r2SCAN+rVV10 run on Ia-3d Y3Al5O12(110) on Pbca ZnSb(010) finished: shortest distance across the interface = 1.88 angstrom
DFT (r2SCAN) run on orthorhombic AuCTi3 (space group No. 63) finished: Fermi-level density of states g(E_F) in the presence of SOC = 0.62 per eV per atom
r2SCAN+rVV10 run on triclinic C8H13CuN5O7 (space group No. 2) finished: avg. Bader vol. (Cu) = 10.9 Å3, avg. Bader vol. (C) = 7.1 Å3, avg. Bader vol. (O) = 16.5 Å3, avg. Bader vol. (N) = 14.1 Å3, avg. Bader vol. (H) = 3.5 Å3
DFT (r2SCAN) run on V2CrGe (space group P42/mmc), (100) surface, ending in V over V2Ge finished: vacuum work function = 3.61 eV
DFT (PBEsol) run on rhombohedral Fe6V7 (space group No. 166) finished: heat of formation = -0.17 eV atom⁻¹
r2SCAN+rVV10 run on rhombohedral AlSe (aluminum monoselenide) (space group No. 160) finished: heat of formation = -0.82 eV atom⁻¹
DFT (r2SCAN) run on rhombohedral CaMgO6Ti2 (space group No. 146) finished: n_o = 2.184, refractive index for polarisation parallel to the c-axis = 1.925
r2SCAN and r2SCAN+rVV10 run on orthorhombic NaGaCl4 (sodium tetrachlorogallate) (space group No. 19) finished: high-frequency relative permittivity = 2.69, ionic dielectric constant = 3.21, optical refractive index = 1.64, Δn = 0.012, sub-bandgap reflectance = 0.059, electronic polarizability volume = 12.8 Å³ per formula unit
r2SCAN+rVV10 run on rhombohedral Al2Ca4Sb2Te3 (space group No. 166) finished: net magnetic moment μ = 0.00 μB/atom
DFT (r2SCAN) run on Ni3Cu (space group Pmmm) finished: reflectance at 450 nm = 64 %, reflectance at 550 nm = 64 %, reflectance at 633 nm = 69 %, reflectance at 650 nm = 71 %
r2SCAN+U run on Rb2MnF4 (space group I4/mmm) finished: ΔE to next VB (same spin) = 0.22 eV
r2SCAN shifted to the HSE06 gap run on monoclinic LaP2 (lanthanum diphosphide) (space group No. 9) finished: zero-frequency electronic refractive index = 3.61, high-frequency relative permittivity = 13.0, refractive index n (λ = 589 nm) = 4.55, Δn(λ → ∞) = 0.075, birefringence value (Δn) at λ = 589 nm = 0.322, direct absorption edge (α = 1 μm⁻¹) = 1.41 eV